Task: estimate the DFT (r2SCAN) result for YMg$_{3}$Ni$_{8}$ in R3m.
Answer: unscreened plasma frequency 3.33 eV, Fermi-surface rms average of v$_{F}$ 2.36 ×10⁵ m/s, electrical resistivity times electron MFP 11.2 ×10⁻¹⁶ Ω m², lowest plasma frequency ω$_{p}$ 3.02 eV, largest principal plasma frequency 3.48 eV and ρλ along the most favorable axis 10.7 ×10⁻¹⁶ Ω m²

Q: What does DFT (r2SCAN) give for Mg$_{2}$Ni$_{7}$ in C2/m?
A: The unscreened plasma frequency is 4.52 eV, the Fermi-surface rms average of v$_{F}$ is 3.50 ×10⁵ m/s, the electrical resistivity times electron MFP is 10.1 ×10⁻¹⁶ Ω m², the lowest plasma frequency ω$_{p}$ is 4.14 eV, the largest principal plasma frequency is 4.74 eV and the ρλ along the most favorable axis is 8.99 ×10⁻¹⁶ Ω m².

Task: estimate the DFT (r2SCAN) result for Sr$_{3}$Al$_{2}$Si$_{4}$ in C2/m.
Answer: unscreened plasma frequency 3.73 eV, Fermi-surface rms average of v$_{F}$ 6.08 ×10⁵ m/s, electrical resistivity times electron MFP 22.5 ×10⁻¹⁶ Ω m², lowest plasma frequency ω$_{p}$ 2.38 eV, largest principal plasma frequency 4.72 eV and ρλ along the most favorable axis 14.9 ×10⁻¹⁶ Ω m²

Q: What does r2SCAN+rVV10 give for GaSb$_{4}$Te$_{7}$ in P$\bar{3}$m1?
A: The unscreened plasma frequency is 1.54 eV, the Fermi-surface rms average of v$_{F}$ is 3.21 ×10⁵ m/s, the electrical resistivity times electron MFP is 70.0 ×10⁻¹⁶ Ω m², the lowest plasma frequency ω$_{p}$ is 0.95 eV, the largest principal plasma frequency is 1.77 eV and the ρλ along the most favorable axis is 55.2 ×10⁻¹⁶ Ω m².

Q: What does DFT (r2SCAN) give for CaCoIrB$_{2}$ in I$\bar{4}$m2?
A: The unscreened plasma frequency is 1.86 eV, the Fermi-surface rms average of v$_{F}$ is 3.61 ×10⁵ m/s, the electrical resistivity times electron MFP is 56.5 ×10⁻¹⁶ Ω m², the lowest plasma frequency ω$_{p}$ is 1.47 eV, the largest principal plasma frequency is 2.03 eV and the ρλ along the most favorable axis is 47.6 ×10⁻¹⁶ Ω m².

Q: What does DFT (r2SCAN) give for NaClF5 in Cmcm?
A: The unscreened plasma frequency is 2.78 eV, the Fermi-surface rms average of v$_{F}$ is 7.24 ×10⁵ m/s, the electrical resistivity times electron MFP is 45.9 ×10⁻¹⁶ Ω m², the lowest plasma frequency ω$_{p}$ is 0.03 eV, the largest principal plasma frequency is 4.81 eV and the ρλ along the most favorable axis is 15.3 ×10⁻¹⁶ Ω m².

Task: estimate the r2SCAN+rVV10 result for Y2PTe in R3m.
Answer: unscreened plasma frequency 3.05 eV, Fermi-surface rms average of v$_{F}$ 4.30 ×10⁵ m/s, electrical resistivity times electron MFP 23.8 ×10⁻¹⁶ Ω m², lowest plasma frequency ω$_{p}$ 1.27 eV, largest principal plasma frequency 3.62 eV and ρλ along the most favorable axis 17.3 ×10⁻¹⁶ Ω m²

Q: What does DFT (r2SCAN) give for Mg$_{2}$Pt$_{5}$Cu in I4/mmm?
A: The unscreened plasma frequency is 5.85 eV, the Fermi-surface rms average of v$_{F}$ is 5.93 ×10⁵ m/s, the electrical resistivity times electron MFP is 9.25 ×10⁻¹⁶ Ω m², the lowest plasma frequency ω$_{p}$ is 5.71 eV, the largest principal plasma frequency is 5.92 eV and the ρλ along the most favorable axis is 8.96 ×10⁻¹⁶ Ω m².